Simulation summary

crystal & symmetry & theory & result \\
\hline
In$_{2}$GaSb$_{2}$As & Imm2, #44 & LDA & conventional cell volume (12 atoms) 359.6 Å³ \\
Hf$_{2}$Co$_{3}$Ge & P6$_{3}$/mmc, #194 & SevenNet-0 (machine-learned potential) & unit cell volume 169.6 Å³; number of formula units Z 2 \\
La$_{3}$YCo$_{2}$ & C2/m, #12 & r²SCAN & unit cell volume 688.1 Å³; number of atoms in the cell 24 \\
Nb$_{2}$W$_{2}$S$_{7}$Se & P3m1, #156 & r2SCAN+D3(BJ) & cell volume V 227.4 Å³; number of formula units Z 1; volume per atom 18.95 Å³ \\
Ni$_{2}$MoS$_{2}$Se$_{4}$ & P3m1, #156 & rVV10 & cell volume 177.8 Å³; number of formula units Z 1 \\
CsHgInF$_{6}$ & Imma, #74 & r²SCAN & volume of the conventional unit cell 696.6 Å³; number of atoms in the cell 36 \\
Y$_{2}$Rh$_{3}$Al & R$\bar{3}$m, #166 & r²SCAN & unit cell volume (hexagonal axes, 18 atoms) 319.7 Å³; volume per atom 17.76 Å³ \\
NaAlSnTeSe$_{3}$ & P1, #1 & PBEsol & cell volume (7 atoms) 213.7 Å³; volume per atom 30.52 Å³ \\